First-principles data

1. TiVW2 (Cmmm): HSE06 unit-cell volume 121.6 Å³, number of atoms in the cell 8
2. Rb4TlBr5 (rubidium thallium bromide) (I4, tetragonal): LDA conventional cell volume (Z = 2) 736.7 Å³
3. W2Ni intermetallic (I4/mcm, tetragonal): r2SCAN unit cell volume 168.2 Å³, number of atoms in the cell 12
4. Sc4MoIr3 intermetallic (I4/mmm, tetragonal): rev-vdW-DF2 unit-cell volume 268.2 Å³, number of atoms in the cell 16
5. orthorhombic PdSn: rev-vdW-DF2 volume of the unit cell 163.8 Å³, number of formula units Z 4
6. Hg2INaO2 (P6222, hexagonal): r²SCAN+rVV10 cell volume V (18 atoms) 380.9 Å³
7. V4WAl (P4/mmm): HISS volume of the unit cell 82.20 Å³, number of atoms in the cell 6
8. HfO2 (Pca21): SCAN unit cell volume (Z = 4) 130.5 Å³
9. molybdenum monoarsenide (MoAs) (I41md, tetragonal): MACE-MPA-0 (machine-learned potential) volume of the conventional unit cell 127.2 Å³, number of atoms in the cell 8
10. CGe3Si3Sn (Cm, monoclinic): PBEsol cell volume V (16 atoms) 313.5 Å³
11. RbAcSe2 (P63/mmc): optB86b-vdW cell volume (Z = 2) 286.4 Å³
12. Rb12PaO7 (rubidium protactinium oxide) (R-3, rhombohedral): r²SCAN+rVV10 cell volume V (hexagonal axes, 60 atoms) 2197 Å³
13. MnCo2Pb intermetallic (Fm-3m, cubic): r2SCAN cell volume 225.0 Å³, number of atoms in the cell 16, volume per atom 14.07 Å³
14. MgZrH6 (magnesium zirconium hydride) (R-3m, rhombohedral): PBE cell volume V (hexagonal axes, Z = 3) 168.5 Å³
15. KBeAs (potassium beryllium arsenide) (P63/mmc, hexagonal): r2SCAN cell volume V (Z = 2) 135.8 Å³, volume per atom 22.64 Å³
16. MnCoFe6 intermetallic (Pmm2, orthorhombic): MEAM (force field) unit cell volume 94.04 Å³, number of atoms in the cell 8
17. Ag3Hf2F14 (silver hafnium fluoride) (C2/m, monoclinic): r2SCAN unit-cell volume (Z = 2) 570.8 Å³, volume per atom 15.02 Å³
18. BaPt2Zn2 intermetallic (I4/mmm, tetragonal): optPBE-vdW volume of the conventional unit cell 217.7 Å³, number of atoms in the cell 10, volume per atom 21.77 Å³
19. aluminum phosphate (AlPO4) (I-4, tetragonal): LDA cell volume V (Z = 2) 179.0 Å³
20. As4Cd2PbSi (I-42m, tetragonal): PBEsol unit cell volume 425.2 Å³, number of formula units Z 2
21. HfBi (P213): r2SCAN unit cell volume 190.9 Å³, number of atoms in the cell 8
22. NaScGa2I6 (sodium scandium gallium iodide) (R3, rhombohedral): r²SCAN+rVV10 conventional cell volume (hexagonal axes, 30 atoms) 1117 Å³
23. Sr2(CN2)Cl2 (C2/m): r2SCAN unit cell volume 296.8 Å³, number of formula units Z 2
24. K4SnS4 (potassium tin sulfide) (P42/nmc, tetragonal): r²SCAN+rVV10 unit cell volume (Z = 2) 546.7 Å³